Compound & Space group & Functional & Result \\
\hline
Ba$_{15}$ZnO$_{4}$F$_{24}$ & Cm & r2SCAN & unit cell volume (88 atoms) 1849 Å³ \\
BaRuAs & P4/nmm & HSE06 & unit cell volume (6 atoms) 173.2 Å³; volume per atom 28.87 Å³ \\
Li$_{2}$MnCoP$_{2}$ & P$\bar{4}$m2 & PET-OMat-S (machine-learned potential) & unit cell volume (6 atoms) 80.58 Å³ \\
Li4OCl2 & I4/mmm & PBEsol & unit cell volume (Z = 2) 181.9 Å³ \\